DFT results

Calculations on interstitial strontium (Sr_i) in Sr6ZrO8 (Fm-3m, no. 225) (in the growth that favours it most) with r2SCAN with HSE06 band edges yield a formation energy (charge +2, Fermi level at VBM) of -7.63 eV.